ZrGeO4 in I41/a | r²SCAN | energy liberated by reaction with solid Al 4.09 eV per Al atom | first-step mass gain due to Al uptake 15.8 %